Computed values

Q: What does r²SCAN give for BaAg2SiS4 in I222?
A: The field gradient Vzz (Ag) is -12.6 ×10²¹ V/m², the field gradient's asymmetry (Ag) is 0.72, the field gradient Vzz (Ba) is -3.51 ×10²¹ V/m², the field gradient's asymmetry (Ba) is 0.46, the quadrupole coupling size (Ba) is 20.0 MHz and the highest NQR line (Ba) is 10.4 MHz.

Task: estimate the r²SCAN result for ScZrAl2 intermetallic in Pmma.
Answer: field gradient Vzz (Sc) 0.76 ×10²¹ V/m², field gradient's asymmetry (Sc) 0.27, quadrupole coupling size (Sc) 4.06 MHz, highest NQR line (Sc) 0.864 MHz, field gradient Vzz (Zr) 2.91 ×10²¹ V/m² and field gradient's asymmetry (Zr) 0.67

Q: What does r²SCAN give for BaAg6Sn2 intermetallic in P4/mmm?
A: The field gradient Vzz (Ba) is 1.80 ×10²¹ V/m², the field gradient's asymmetry (Ba) is 0.00, the quadrupole coupling size (Ba) is 10.2 MHz, the highest NQR line (Ba) is 5.12 MHz, the field gradient Vzz (Sn) is 11.7 ×10²¹ V/m² and the field gradient's asymmetry (Sn) is 0.00.

Task: estimate the r2SCAN+U result for Mg2FeMoO6 (magnesium iron molybdenum oxide) in P1.
Answer: field gradient Vzz (Fe) 15.5 ×10²¹ V/m², field gradient's asymmetry (Fe) 0.20, field gradient Vzz (Mo) 5.40 ×10²¹ V/m², field gradient's asymmetry (Mo) 0.62, quadrupole coupling size (Mo) 2.87 MHz and highest NQR line (Mo) 0.810 MHz

Task: estimate the r²SCAN result for Ti2Ru3Si (titanium ruthenium silicide) in Cmmm.
Answer: field gradient Vzz (Si) -0.83 ×10²¹ V/m² and field gradient's asymmetry (Si) 0.42

Q: What does r²SCAN give for Ba3MgIn in Cmcm?
A: The field gradient Vzz (Mg) is -0.16 ×10²¹ V/m², the field gradient's asymmetry (Mg) is 0.31, the quadrupole coupling size (Mg) is 0.786 MHz, the highest NQR line (Mg) is 0.231 MHz, the field gradient Vzz (In) is 0.95 ×10²¹ V/m² and the field gradient's asymmetry (In) is 0.48.

Task: estimate the r2SCAN+rVV10 result for CsKPo in Pnma.
Answer: field gradient Vzz (Cs) 3.32 ×10²¹ V/m², field gradient's asymmetry (Cs) 0.18, quadrupole coupling size (Cs) 0.275 MHz, highest NQR line (Cs) 0.059 MHz, field gradient Vzz (K) 0.50 ×10²¹ V/m² and field gradient's asymmetry (K) 0.45

Q: What does r2SCAN+rVV10 give for NaTl4Cl5 (sodium thallium chloride) in C2/m?
A: The field gradient Vzz (Na) is 0.32 ×10²¹ V/m², the field gradient's asymmetry (Na) is 0.42, the quadrupole coupling size (Na) is 0.795 MHz and the highest NQR line (Na) is 0.409 MHz.

Task: estimate the r2SCAN+rVV10 result for LuSI in Pmmn.
Answer: field gradient Vzz (Lu) 2.72 ×10²¹ V/m², field gradient's asymmetry (Lu) 0.34, quadrupole coupling size (Lu) 229 MHz, highest NQR line (Lu) 48.6 MHz, field gradient Vzz (S) -0.65 ×10²¹ V/m² and field gradient's asymmetry (S) 0.73

Q: What does r²SCAN give for La2Pt4InSb3 (lanthanum platinum indium antimonide) in P-4m2?
A: The field gradient Vzz (La) is -3.65 ×10²¹ V/m², the field gradient's asymmetry (La) is 0.74, the quadrupole coupling size (La) is 18.2 MHz, the highest NQR line (La) is 3.67 MHz, the field gradient Vzz (In) is -9.35 ×10²¹ V/m² and the field gradient's asymmetry (In) is 0.00.

Q: What does r²SCAN give for NaAgRhCl6 (sodium silver rhodium chloride) in P-31c?
A: The field gradient Vzz (Na) is 0.32 ×10²¹ V/m², the field gradient's asymmetry (Na) is 0.00, the quadrupole coupling size (Na) is 0.803 MHz, the highest NQR line (Na) is 0.402 MHz, the field gradient Vzz (Ag) is -0.38 ×10²¹ V/m² and the field gradient's asymmetry (Ag) is 0.00.

Task: estimate the r2SCAN+U result for SrLaCoFeO6 in Cm.
Answer: field gradient Vzz (Sr) -1.69 ×10²¹ V/m², field gradient's asymmetry (Sr) 0.84, quadrupole coupling size (Sr) 12.5 MHz, highest NQR line (Sr) 1.95 MHz, field gradient Vzz (La) -3.68 ×10²¹ V/m² and field gradient's asymmetry (La) 0.89

Q: What does r2SCAN+rVV10 give for YZrBi intermetallic in P4/nmm?
A: The field gradient Vzz (Bi) is 2.55 ×10²¹ V/m², the field gradient's asymmetry (Bi) is 0.00, the quadrupole coupling size (Bi) is 26.0 MHz and the highest NQR line (Bi) is 4.34 MHz.

Q: What does r²SCAN give for SrScIn2 intermetallic in P4/mmm?
A: The field gradient Vzz (Sc) is -1.05 ×10²¹ V/m², the field gradient's asymmetry (Sc) is 0.00, the quadrupole coupling size (Sc) is 5.57 MHz, the highest NQR line (Sc) is 1.19 MHz, the field gradient Vzz (Sr) is -1.47 ×10²¹ V/m² and the field gradient's asymmetry (Sr) is 0.00.

Q: What does r²SCAN give for Ba6Rh2Ag in P-31m?
A: The field gradient Vzz (Ba) is 5.12 ×10²¹ V/m², the field gradient's asymmetry (Ba) is 0.95, the quadrupole coupling size (Ba) is 29.2 MHz, the highest NQR line (Ba) is 16.6 MHz, the field gradient Vzz (Rh) is -1.60 ×10²¹ V/m² and the field gradient's asymmetry (Rh) is 0.00.

Q: What does r²SCAN give for Ba2Pd6GaB (barium palladium gallium boride) in R-3m?
A: The field gradient Vzz (B) is 0.00 ×10²¹ V/m².